DFT results

Calculations on ZrO2 (space group Pca21) with DFT-r2SCAN yield a unit cell volume (12 atoms) of 136.9 Å³. With DFT-r2SCAN, we obtain for 2H-aluminum nitride a unit cell volume of 41.55 Å³ and a number of formula units Z of 2. With DFT-r2SCAN, we obtain for cattierite (cobalt disulfide) a unit cell volume of 168.8 Å³ and a number of formula units Z of 4. With r2SCAN+U, we obtain for KMnCl4 (space group Aea2) a unit cell volume (Z = 4) of 744.5 Å³. With DFT-PBEsol, we obtain for In2Sn (space group C2/m) a unit cell volume of 153.9 Å³ and a number of atoms in the cell of 6. Calculations on Ag4ZnS3 (space group P21) with r2SCAN+rVV10 yield a unit cell volume of 1493 Å³, a number of formula units Z of 10 and a volume per atom of 18.66 Å³. With r2SCAN+rVV10, we obtain for RbTlPdBr4 (space group Pmmm) a unit cell volume of 242.5 Å³ and a number of formula units Z of 1. Calculations on Sc4RuZn (space group P4/mmm) with DFT-r2SCAN yield a unit cell volume of 122.4 Å³ and a number of atoms in the cell of 6.